| crystal | symmetry | functional | result |
|---|---|---|---|
| LiCo2Al4 | P4/mmm, No. 123 | DFT (r2SCAN) | cell volume V (7 atoms) 93.66 Å³; volume per atom 13.38 Å³ |
| Ni2SnBi | P3m1, No. 156 | DFT (PBEsol) | unit cell volume 283.8 Å³; number of formula units Z 4 |